grattarolaite (Fe₃O₃(PO₄)); r2SCAN+U; bulk over shear modulus: 2.89; longitudinal sound speed: 7.51 km/s; transverse sound speed: 3.65 km/s; mean sound speed: 4.10 km/s; Debye temperature: 539 K; minimum lattice thermal conductivity: 1.6 W/(m K)
cubic MnGa₁₂ in No. 229; r²SCAN (remark: metallic, and in good metals electrons carry most of the heat); bulk over shear modulus: 1.60; longitudinal sound speed: 4.36 km/s; transverse sound speed: 2.54 km/s; mean sound speed: 2.82 km/s; Debye temperature: 323 K; minimum lattice thermal conductivity: 0.78 W/(m K)
ZnInBi in F-43m; r2SCAN+rVV10 (remark: metallic, and in good metals electrons carry most of the heat); bulk over shear modulus: 4.87; longitudinal sound speed: 2.81 km/s; transverse sound speed: 1.13 km/s; mean sound speed: 1.28 km/s; Debye temperature: 128 K; minimum lattice thermal conductivity: 0.32 W/(m K)
brannerite-type cadmium metavanadate; r²SCAN; bulk over shear modulus: 1.88; longitudinal sound speed: 5.46 km/s; transverse sound speed: 3.05 km/s; mean sound speed: 3.39 km/s; Debye temperature: 442 K; minimum lattice thermal conductivity: 1.2 W/(m K)